Simulation summary

Formula; Space group; Method; Computed band gap [eV]
C₅H₉GdN₂O₈; C222₁; HSE; 6.4